Within r2SCAN+rVV10, LiCu3Se3 [No. 148] is found to have a density of 5.72 g/cc, a formation energy with respect to competing phases of 19 meV/atom, a cohesive energy E_c of 3.58 eV/atom and a DOS at the Fermi level of 0.71 per eV per atom. Within DFT-LDA, NbMoOsPt [Pmm2] is found to have a density of 15.90 g/cc and a DOS at the Fermi level of 1.09 per eV per atom. Li2Ag2SnTe4 [No. 68] was studied in r2SCAN meta-GGA, where its density equals 5.18 g/cc, its formation energy with respect to competing phases equals 35 meV/atom and its cohesive energy E_c equals 2.83 eV/atom. Within r2SCAN meta-GGA, RhRuO4 [P21/c] is found to have a density of 7.13 g/cc, a cohesive energy E_c of 4.95 eV/atom and a DOS at the Fermi level of 0.341 per eV per atom. Within r2SCAN meta-GGA, TiTaMo [No. 107] is found to have a density of 10.75 g/cc, a cohesive energy E_c of 6.16 eV/atom and a DOS at the Fermi level of 1.364 per eV per atom. Measurements on TiRh3 (Pm-3m) find a density of 10.51 g/cm³. Within r2SCAN meta-GGA, TiRh3 [No. 221] is found to have a density of 10.58 g/cc and a DOS at the Fermi level of 0.82 per eV per atom. La13Sm3Mg4Cu4 [R3m] was studied in r2SCAN meta-GGA, where its density equals 5.83 g/cc and its DOS at the Fermi level equals 1.15 per eV per atom. K3BaSbTe [No. 59] was studied in r2SCAN+rVV10, where its density equals 3.71 g/cc, its formation energy with respect to competing phases equals 18 meV/atom and its cohesive energy E_c equals 2.81 eV/atom. La3PbB [Pm-3m] was studied in r2SCAN meta-GGA, where its density equals 6.89 g/cc, its formation energy with respect to competing phases equals 126 meV/atom, its cohesive energy E_c equals 4.59 eV/atom and its DOS at the Fermi level equals 0.34 per eV per atom. LiOH·2H2O [No. 40] was studied in r2SCAN+rVV10, where its density equals 1.44 g/cc, its formation energy with respect to competing phases equals 16 meV/atom and its cohesive energy E_c equals 3.69 eV/atom. Within r2SCAN+D4, PCl9 [No. 129] is found to have a density of 1.99 g/cc and a formation energy with respect to competing phases of 11 meV/atom. LaLuHg2 [No. 123] was studied in DFT (PBE), where its density equals 10.99 g/cc, its formation energy with respect to competing phases equals 2 meV/atom, its cohesive energy E_c equals 2.67 eV/atom and its DOS at the Fermi level equals 0.95 per eV per atom.